DFT results

Q: What does r2SCAN give for K₂InGaO₄ (I4̄)?
A: The nearest neighbours (Ga–O) is 1.85 Å, the nearest neighbours (In–O) is 2.05 Å and the nearest neighbours (K–O) is 2.65 Å.

Task: estimate the r2SCAN result for AgGaSeSO₈ (C2/m) (C2/m order with 100% unlike pairs).
Answer: energy of formation -1.2 eV/atom

Q: What does r2SCAN give for a neutral V_Pt center in BaPtZnSn₂ (P4/nmm) (Pt-rich)?
A: The unrelaxed formation energy is 2.23 eV and the change of net moment is 0.0 μB.

Q: What does r²SCAN+rVV10 shifted to the HSE06 gap give for In₂NbBr₄Cl₂ (C2/m)?
A: The theoretical onset above band gap is 0.33 eV, the onset of direct absorption at 10 per μm is 3.64 eV, the direct absorption at 589 nm is 1.3 per μm and the efficiency of an ideal solar cell 0.5 μm thick by direct absorption is 12.9 %.

Q: What does GLLB-SC give for GaAl₃P₄ (P4̄3m)?
A: The mean electron mass is 0.32 m_e.

Q: What does r²SCAN+D3(BJ) give for W₂VSe₄Te₂ (P3m1) (-3% biaxial strain in the (0001) plane, other dimensions held)?
A: The density of states within about 0.2 eV of the Fermi level is 0.170 states/eV per atom, the spin polarisation near the Fermi level is -90.64 % and the largest spin moment on one atom is 1.001 μB.

Q: What does r²SCAN+U give for CoFeAlO₄ (P4₁)?
A: The bulk over shear modulus is 2.41, the longitudinal sound speed is 8.09 km/s, the transverse sound speed is 4.19 km/s, the mean sound speed is 4.69 km/s, the Debye temperature is 648 K and the minimum lattice thermal conductivity is 2.0 W/(m K).

Task: estimate the PET-OMat-S (machine-learned potential) result for δ-WN (P6̄m2) (+0.75% shear strain between [0001] and [1-100]) (remark: without LO-TO splitting).
Answer: top optical phonon 393 cm-1

Q: What does r2SCAN give for Ba2Zn4In3Sn (P-4m2)?
A: The states at the Fermi level is 0.43 per eV per atom.

Q: What does r²SCAN+U give for RbCdUBr₆ (P3̄1c)?
A: The theoretical band gap is 1.7 eV.

Q: What does r²SCAN with hybrid band edges give for the B₀.₇Hf₀.₃ON₀.₄₃/1L MoS₂ interface (remark: a learned potential made the glass; this method failed its lab check)?
A: The electron barrier is 2.677 eV and the hole barrier is 1.661 eV.

Q: What does HSE06 with spin–orbit coupling give for hole transport in Sr₃Si₂As₄ (C2/c)?
A: The Seebeck coefficient at 900 K (doping 1e+18 per cm³) is 702 μV/K, the Seebeck coefficient at 900 K (doping 1e+19 per cm³) is 505 μV/K, the Seebeck coefficient at 900 K (doping 1e+20 per cm³) is 310 μV/K and the Seebeck coefficient at 900 K (doping 1e+21 per cm³) is 128 μV/K.

Q: What does r²SCAN shifted to the HSE06 gap give for CsRbCl₂F₂ (I4mm)?
A: The theoretical onset above band gap is 0.19 eV, the onset of direct absorption at 10 per μm is 4.94 eV, the direct absorption at 589 nm is 0.00 per μm and the efficiency of an ideal solar cell 0.5 μm thick by direct absorption is 0.0 %.

Task: estimate the r2SCAN result for Ca₄RhP (P4/mmm).
Answer: electrons per atom (filled shells, Rh 4d) 9.1, band centre from the Fermi level (filled shells, Rh 4d) -1.86 eV, electrons per atom (filled shells, P 3p) 5.0 and band centre from the Fermi level (filled shells, P 3p) -2.82 eV

Task: estimate the r2SCAN result for DyPtGe (Pnma).
Answer: interband ε2 (3 eV) 12 and interband ε2 (5 eV) 10

Task: estimate the PBEsol result for Fe₂AsI (R3m).
Answer: net moment 1.0 μB/atom

Q: What does r²SCAN+rVV10 give for MgBiSb (P4/nmm)?
A: The energy of formation is 0.1 eV/atom.

Q: What does r²SCAN+U give for Ni(OH)₂ (Cm)?
A: The electron density of states mass is 0.51 m_e, the effective density of conduction states at 300 K is 9e+18 per cm³, the distance to the next conduction band of its spin is 0.40 eV, the hole mass is 2.5 m_e, the hole density of states mass is 4.5 m_e and the effective density of valence states at 300 K is 2.4e+20 per cm³.

Q: What does r²SCAN+U give for LaFe₂SnO₆ (P1)?
A: The highest phonon frequency is 633 cm-1, the highest longitudinal phonon frequency at gamma is 627 cm-1, the mean phonon frequency is 324 cm-1, the Debye temperature of the mean phonon frequency is 621 K, the widest phonon gap is 0 cm-1 and the zero point energy is 60.2 meV/atom.

Task: estimate the Boltzmann equation in r²SCAN result for SiBAs (Imm2) (temperature: 300, grain: 20).
Answer: mean lattice thermal conductivity at 300 K by the Boltzmann equation in r2SCAN 127.39 W/(m K), lattice thermal conductivity in its worst direction at 300 K by the Boltzmann equation in r2SCAN 113.80 W/(m K), ratio of the best direction's lattice thermal conductivity to the worst's at 300 K by the Boltzmann equation in r2SCAN 1.34, mean width of the phonons, as a share of their frequency, at 300 K by the Boltzmann equation in r2SCAN 0.20 %, share of the lattice thermal conductivity that is tunnelling between modes at 300 K by the Boltzmann equation in r2SCAN 0.00 % and mean lattice thermal conductivity in r2SCAN at 300 K in grains of 20 nm 11.3 W/(m K)

Q: What does r2SCAN give for ZnHf(SO₄)₃ (R3c) (remark: signs depend on the cell's orientation)?
A: The second-harmonic coefficient (d33) is -0.91 pm/V, the second-harmonic coefficient (d22) is 0.76 pm/V and the second-harmonic coefficient (d31) is 0.61 pm/V.

Q: What does r²SCAN shifted to the HSE06 gap give for Rb₂Li₂ZrO₄ (C2/m)?
A: The refractive index at long wavelengths is 1.82, the electronic permittivity is 3.30, the refractive index at 589 nm is 1.85, the birefringence at long wavelengths is 0.063, the birefringence at 589 nm is 0.068 and the Abbe number is 41.

Task: estimate the r²SCAN+rVV10 result for NbFeTe₂ (2L).
Answer: normal stiffness 58.4 GPa/nm, shear stiffness 11.6 GPa/nm and gap between the layers' outermost nuclei 2.840 Å

Q: What does r²SCAN+U give for Rb2K4Co2O5 (P42/mnm)?
A: The electrons per atom (filled shells, Rb 4p) is 6.0, the band centre from the valence band top (filled shells, Rb 4p) is -11.70 eV, the electrons per atom (filled shells, K 3p) is 5.9, the band centre from the valence band top (filled shells, K 3p) is -13.63 eV, the electrons per atom (filled shells, Co 3d) is 7.2 and the band centre from the valence band top (filled shells, Co 3d) is -2.97 eV.